Computed values

## Ag2CdSiTe2Se2 (C2)
r²SCAN+SOC results
remark: The undoped crystal's own electrons and holes change the coefficient by 10 μV/K or more up to 10¹⁹ per cm³ at 900 K, and the second set's often at heavier doping and lower temperature too. Those values hang on the gap, and on giving electrons and holes the same relaxation time. r2SCAN usually makes a gap too narrow. HSE06 gives these bands a gap of 1.18 eV
undoped carriers of each sign (600 K): 1.4e+16 per cm³
undoped carriers of each sign (900 K): 3.5e+17 per cm³

## CaBi₃O₆ (R3̄)
HSE06+SOC results
undoped carriers of each sign (300 K): 2e+21 per cm³
undoped carriers of each sign (600 K): 2e+21 per cm³
undoped carriers of each sign (900 K): 2e+21 per cm³

## GeSb₂Te₄ (R3m)
HSE06+SOC results
undoped carriers of each sign (300 K): 8.9e+18 per cm³
undoped carriers of each sign (600 K): 1.9e+19 per cm³
undoped carriers of each sign (900 K): 3.8e+19 per cm³

## ordered W₀.₇₅Mo₀.₂₅SeS (P6̄m2)
HSE06+SOC results
undoped carriers of each sign (600 K): 4.9e+15 per cm³
undoped carriers of each sign (900 K): 1.9e+17 per cm³

## AuSiAs (C2)
HSE06+SOC results
undoped carriers of each sign (600 K): 2.6e+16 per cm³
undoped carriers of each sign (900 K): 8.3e+17 per cm³

## TlScSe₂ (R3̄m)
r²SCAN+SOC results
remark: The undoped crystal's own electrons and holes change the coefficient by 10 μV/K or more up to 10¹⁸ per cm³ at 900 K, and the second set's often at heavier doping and lower temperature too. Those values hang on the gap, and on giving electrons and holes the same relaxation time. r2SCAN usually makes a gap too narrow. HSE06 gives these bands a gap of 0.88 eV
undoped carriers of each sign (600 K): 7.3e+16 per cm³
undoped carriers of each sign (900 K): 1.5e+18 per cm³

## Ag₅BiF₈ (I4̄m2)
r²SCAN+SOC results
remark: The holes are so heavy that they may hop rather than move in bands, which the calculation assumes
undoped carriers of each sign (900 K): 1.1e+16 per cm³

## MgHg2Te3 (Cmc21)
r²SCAN+SOC results
remark: The undoped crystal's own electrons and holes change the coefficient by 10 μV/K or more up to 10¹⁸ per cm³ at 600 K and up to 10¹⁹ at 900 K, and the second set's often at heavier doping and lower temperature too. Those values, of which some even have their sign reversed, hang on the gap, and on giving electrons and holes the same relaxation time. r2SCAN usually makes a gap too narrow. HSE06 gives these bands a gap of 0.83 eV
undoped carriers of each sign (300 K): 8e+13 per cm³
undoped carriers of each sign (600 K): 5e+16 per cm³
undoped carriers of each sign (900 K): 5.8e+17 per cm³